First-principles data

Within DFT (r2SCAN), SrCoPd [P2_1/m] is found to have a volume of the unit cell (Z = 26) of 1682 Å³.